Calculated properties

compound  space group  functional  result
Sn2Se2S  Immm  r2SCAN+rVV10  DOS at E_F with SOC 0.34 per eV per atom
orthorhombic CaY₄Bi₅  Immm, no. 71  r2SCAN+rVV10  DOS at E_F with SOC 0.22 per eV per atom
hexagonal Zr₂BBi  P6₃/mmc, no. 194  DFT (r2SCAN)  DOS at E_F with SOC 0.51 per eV per atom
orthorhombic Ca₂IrSi  Amm2, no. 38  DFT (r2SCAN)  DOS at E_F with SOC 0.44 per eV per atom; cohesive energy per atom with spin-orbit coupling (SOC) 4.43 eV/atom